Calculated properties

Formula  Space group  Theory  Result
rhombohedral CdGeBr6  R3  LDA  cell volume (hexagonal axes) 643.2 Å³; number of formula units Z 3; volume per atom 26.80 Å³
orthorhombic CsSCN  Pnma  r²SCAN+rVV10  cell volume (16 atoms) 407.0 Å³; volume per atom 25.44 Å³
EuScGe  I4/mmm  r2SCAN  cell volume 307.7 Å³; number of atoms in the cell 12; volume per atom 25.64 Å³
cubic Au  Im-3m  PW91  conventional cell volume 36.47 Å³; number of atoms in the cell 2
Cu3TaTe3S  R3m  r2SCAN  conventional cell volume (hexagonal axes) 601.7 Å³; number of formula units Z 3
trigonal BaMgCr2O8  P-3m1  r2SCAN  unit cell volume (Z = 1) 185.4 Å³
rhombohedral In5N3P2  R-3m  r2SCAN  volume of the unit cell (hexagonal axes) 469.8 Å³; number of formula units Z 3
triclinic Sc2OSeTe  P1  MACE-MPA-0 (machine-learned potential)  unit cell volume 302.2 Å³; number of formula units Z 3